Simulation summary

monoclinic Ba2O6OsRb [P2_1/c]
functional: HSE06
sizes of the largest moments within atomic spheres (Os): 0.42 μB